First-principles data

Within DFT-r2SCAN, the hafnium titanium platinum antimonide Hf₂TiPt₄Sb₄ (space group I4̄2m) is found to have a powder SHG coefficient of 123 pm/V, a maximum second-order NLO coefficient d for co-polarized fundamental and SH waves of 168 pm/V and a Miller's rule coefficient Δ of 0.034 pm/V.

Within DFT-r2SCAN, lithium tartrate (C₄H₄Li₂O₆) (space group C222₁) is found to have a powder SHG coefficient of 0.08 pm/V, a maximum second-order NLO coefficient d for co-polarized fundamental and SH waves of 0.11 pm/V and a Miller's rule coefficient Δ of 0.033 pm/V.

Within DFT-r2SCAN, the lead zirconium titanium oxide Pb₃ZrTi₂O₉ (space group Cm) is found to have a powder SHG coefficient of 13.6 pm/V, a maximum second-order NLO coefficient d for co-polarized fundamental and SH waves of 17.5 pm/V and a Miller's rule coefficient Δ of 0.111 pm/V.

Ta₃AsP₆O₂₄ (space group R3) was studied in DFT-r2SCAN, where its powder SHG coefficient equals 0.98 pm/V, its maximum second-order NLO coefficient d for co-polarized fundamental and SH waves equals 1.62 pm/V and its Miller's rule coefficient Δ equals 0.087 pm/V.

Within DFT-r2SCAN, the strontium magnesium bismuth phosphide Sr₂MgBiP (space group Cmc2₁) is found to have a powder SHG coefficient of 13.0 pm/V, a maximum second-order NLO coefficient d for co-polarized fundamental and SH waves of 19.5 pm/V and a Miller's rule coefficient Δ of 0.031 pm/V.

KMgP3O9 (space group P-6c2) was studied in DFT-r2SCAN, where its powder SHG coefficient equals 0.16 pm/V, its maximum second-order NLO coefficient d for co-polarized fundamental and SH waves equals 0.23 pm/V and its Miller's rule coefficient Δ equals 0.067 pm/V.

Within DFT-r2SCAN, Ba₄B₁₁O₂₀F (space group Cmc2₁) is found to have a powder SHG coefficient of 0.59 pm/V, a maximum second-order NLO coefficient d for co-polarized fundamental and SH waves of 0.93 pm/V and a Miller's rule coefficient Δ of 0.125 pm/V.

the lanthanum aluminum oxide La₃AlO₆ (space group Cmc2₁) was studied in DFT-r2SCAN, where its powder SHG coefficient equals 0.98 pm/V, its maximum second-order NLO coefficient d for co-polarized fundamental and SH waves equals 1.52 pm/V and its Miller's rule coefficient Δ equals 0.040 pm/V.

Within DFT-r2SCAN, In3ZrF7 (space group P1) is found to have a powder SHG coefficient of 5.81 pm/V, a maximum second-order NLO coefficient d for co-polarized fundamental and SH waves of 10.2 pm/V and a Miller's rule coefficient Δ of 0.199 pm/V.